Calculated properties

With HSE06+BSE, we obtain for CS$_2$ [#64] (at 2 GPa) a median of the energy distribution of optical transitions of 6.938 eV. Calculations on YbFCl [#129] (at 6 GPa) with HSE06+BSE yield a median of the energy distribution of optical transitions of 10.31 eV. Calculations on SrAg$_2$SnS$_3$Se [#4] with mBJ yield a median of the energy distribution of optical transitions of 5.908 eV. With GW (G0W0@r²SCAN), we obtain for RbScGaF7 [Imma] a median of the energy distribution of optical transitions of 18.09 eV. With DFT-PBEsol, we obtain for TiGeO4 [C2/m] a median of the energy distribution of optical transitions of 6.722 eV.